Simulation summary

| Crystal | Space group | Theory | Result |
|---|---|---|---|
| CuIn2Se3Cl | Cm | SevenNet-l3i5 (machine-learned potential) | unit-cell volume (Z = 2) 403.8 Å³ |
| ordered In0.5Al0.5P0.5As0.5 | P3m1 | r2SCAN meta-GGA | unit-cell volume 97.00 Å³; number of atoms in the cell 4; volume per atom 24.25 Å³ |
| MgSc2O4 | Fd-3m | HSE06 hybrid DFT | unit-cell volume 668.1 Å³; number of atoms in the cell 56 |
| Zn3InGaN4 | Pca2_1 | r2SCAN meta-GGA | unit-cell volume 894.2 Å³; number of atoms in the cell 72; volume per atom 12.42 Å³ |
| WMoS2Se2 | P3m1 | PBE+D3(BJ) | unit-cell volume 111.1 Å³; number of formula units Z 1 |
| NiCu4Al5 | P4/mmm | r2SCAN meta-GGA | unit-cell volume (Z = 1) 126.5 Å³ |
| HfTe2 | P-3m1 | DFT-LDA | unit-cell volume (3 atoms) 82.14 Å³ |
| wolframite-type MgWO4 | - | DFT (PBE) | unit-cell volume (12 atoms) 135.6 Å³ |